When TlI (Cmcm) is measured, the surface ionisation energy is 5.6 eV (photoelectric emission). HSE06@PBE predicts that a two-dimensional crystal of TlI (Cmcm) (N = 4 layers) has a surface ionization energy of 5.46 eV.

HSE06@PBE gives the (110) surface of zinc-blende SnC (F-43m) (7.2 Å film, hydrogen-capped) a surface ionization energy of 5.04 eV.